Simulation summary

monoclinic LuY3O6 (space group C2) was studied in r2SCAN shifted to the HSE06 gap, where its photon energy at which the direct absorption coefficient reaches 1 μm⁻¹ equals 5.68 eV, its calculated excess of the optical onset over the energy gap equals 0.08 eV, its photon energy at which the direct absorption coefficient reaches 10 μm⁻¹ equals 6.49 eV, its absorption coefficient at 589 nm from direct transitions equals 0.00 per μm and its ideal PCE at 0.5 μm absorber thickness (direct transitions only) equals 0.0 %.
LuBiO3 (space group R3c) was studied in r2SCAN (remark: signs depend on the cell's orientation), where its linear EO (Pockels) coefficient r33 equals -12.1 pm/V, its linear EO (Pockels) coefficient r13 equals -11.9 pm/V, its linear EO (Pockels) coefficient r51 equals -11.4 pm/V and its linear EO (Pockels) coefficient r22 equals -6.54 pm/V.
trigonal AlMo2(BO3)3 (space group P-3c1) (transition: Néel) was studied in HSE06 fit to orders, where its mean-field T_N from exchange constants fitted to magnetic orderings in HSE06 equals 37 K, its Curie-Weiss temperature from HSE06 energy mapping equals -93 K, its spin-wave bandwidth (HSE06, total-energy mapping) equals 10 meV and its spin-wave velocity vsw from exchange constants fitted to magnetic orders in HSE06 equals 3.4 km s⁻¹.
Au2PtIn (space group I-4m2) was studied in r2SCAN, where its Au 5d partial density of states at the Fermi level per eV per Au atom equals 0.094, its Pt 5d partial density of states at the Fermi level per eV per Pt atom equals 0.26, its In 5s partial density of states at the Fermi level per eV per In atom equals 0.12 and its In 5p partial density of states at the Fermi level per eV per In atom equals 0.35.
orthorhombic ScCoBC (space group Pmm2) (SL with (m, n) = (1, 1)) was studied in r2SCAN, where its electronic density of states near the Fermi level (within about 0.4 eV) equals 0.501 states/eV per atom, its G_VRH equals 65.41 GPa, its VRH-averaged elastic modulus E equals 172.8 GPa, its Poisson's ratio (Voigt–Reuss–Hill average) equals 0.321, its polycrystalline longitudinal elastic wave velocity vl equals 7.230 km s⁻¹ and its speed of sound (shear waves, polycrystal) equals 3.713 km s⁻¹.
cubic lithium hexahydridoplatinate(IV) (space group Fm-3m) was studied in DD-RSH-CAM, where its calculated band-gap energy equals 4.6 eV.
N on O's site in Ba10Bi7Sb3O30 (space group P-1) (site 2i at 0.37 0.57 0.12, in the growth that favours it most) was studied in r2SCAN with HSE06 band edges, where its formation energy (charge -1, Fermi level at VBM) equals 5.14 eV.
A (100) surface slab of Fe3Ir8 (~8 Å thick ({510} of the parent cubic lattice)) was studied in PBEsol, where its net magnetic moment μ equals 0.7 μB per atom.
Within r2SCAN, TiCoZnAl (space group F-43m) is found to have a net magnetic moment μ of 0.0 μB per atom.
CdTe(001) with an YGa overlayer was studied in r2SCAN, where its interface energy E_int equals -0.97 J m⁻².
rhombohedral NbNi4Al3 (space group R-3m) was studied in r2SCAN, where its Ni–Al nearest-neighbor distance equals 2.47 angstrom and its Nb–Ni nearest-neighbor distance equals 2.56 angstrom.
tetragonal Mn3Ge(100) (space group P42/n) (slab: large) was studied in r2SCAN, where its adsorption energy E_ads of C at the r2SCAN level equals 2.11 eV, its adsorption energy E_ads of O at the r2SCAN level equals -1.48 eV and its r2SCAN-calculated ΔΔE_ads(C − O) equals 3.59 eV.